We ran r²SCAN on Ca2Cu5Zn5 intermetallic in Pmmm, no. 47 and found that its CIELAB lightness is 91, its a* coordinate in CIELAB color space is -4, its b* value is 19 and its C* is 20.
When Ta5GaB2 (tantalum gallium boride) in I4/mcm, no. 140 is calculated with r²SCAN, the CIELAB lightness is 75, the a* coordinate in CIELAB color space is 0.00, the b* value is 3 and the C* is 3.
We ran r²SCAN on LaPt2SnSi (lanthanum platinum tin silicide) in P4/nmm, no. 129 and found that its CIELAB lightness is 76, its a* coordinate in CIELAB color space is 1, its b* value is 9 and its C* is 9.
We ran r²SCAN on Sc5Ge2Bi2 in Cmce, no. 64 and found that its CIELAB lightness is 72, its a* coordinate in CIELAB color space is 1, its b* value is 2 and its C* is 2.
When Ba3Ni2P4 (barium nickel phosphide) in C2/m, no. 12 is calculated with r²SCAN, the CIELAB lightness is 62, the a* coordinate in CIELAB color space is -1, the b* value is 0.00 and the C* is 1.
When TaNbC (tantalum niobium carbide) in Pnma, no. 62 is calculated with r²SCAN, the CIELAB lightness is 77, the a* coordinate in CIELAB color space is 1, the b* value is 2 and the C* is 2.
We ran r²SCAN on HfZr3Mo8 in R3m and found that its CIELAB lightness is 84, its a* coordinate in CIELAB color space is -1, its b* value is 1 and its C* is 2.
When YbVO3 (ytterbium vanadium oxide) in P-1, no. 2 is calculated with r2SCAN+U, the CIELAB lightness is 41, the a* coordinate in CIELAB color space is 0.00, the b* value is -9 and the C* is 9.
When TaPd6Au5 intermetallic in Cmmm, no. 65 is calculated with r²SCAN, the CIELAB lightness is 84, the a* coordinate in CIELAB color space is -2, the b* value is 3 and the C* is 4.
We ran r²SCAN on CaLaPd intermetallic in P2_1/c, no. 14 and found that its CIELAB lightness is 76, its a* coordinate in CIELAB color space is 3, its b* value is 5 and its C* is 6.
When Sr2Pd3ZnGe4 in P-4m2 is calculated with r²SCAN, the CIELAB lightness is 81, the a* coordinate in CIELAB color space is 1, the b* value is 13 and the C* is 13.
We ran r²SCAN on NbPdAl2 in P4/mmm and found that its CIELAB lightness is 78, its a* coordinate in CIELAB color space is 4, its b* value is 0.00 and its C* is 4.